crystal; symmetry; case; functional; calculated band gap [eV]; measured
Tl2Ga3P3S3; Pm; -; HSE06; 1.50; -
Ga4SeS3; P1; -; GW (G0W0@r2SCAN); 2.70; -
Y2TeS2; Immm; -; HSE06+D3; 2.47; -
K2MgO2; Ibam; -; HSE06; 4.25; -
In2Se3S2; Cm; -; PBEsol; 1.39; -
Rb2CdPbTe4; I-42m; -; sX-LDA; 0.47; -
purple gold (AuAl2); -; -2% isotropic strain within the (111) plane; HSE06; 0.00; unstrained AuAl2 (Fm-3m): band gap 0 eV (a metal, no gap)
LiSrScF6; P-31c; -; HSE06; 9.78; -